Calculated properties

Formula	System	Theory	Interstitial sulfur binding energy [eV]	Relaxation volume of one S interstitial [Å^3]	Change in total magnetic moment of the cell on adding one S atom [Bohr magnetons]
orthorhombic W2C	S_i	r²SCAN	-4.17	13.7	0.00